Computed values

Crystal, Symmetry, Functional, Result
ThZrTiO6, Cm, DFT-PBEsol, unit cell volume 244.7 Å³; number of atoms in the cell 18; volume per atom 13.59 Å³
Ni2ZnSn2Pb2, Cm, DFT-HSE06, conventional cell volume (14 atoms) 290.0 Å³
CaMnZr2N4, Cmcm, DFT-r2SCAN, unit cell volume 410.6 Å³; number of atoms in the cell 32; volume per atom 12.83 Å³
rock-salt zirconium monoboride, -, DFT (LDA), volume of the conventional unit cell 113.1 Å³; number of atoms in the cell 8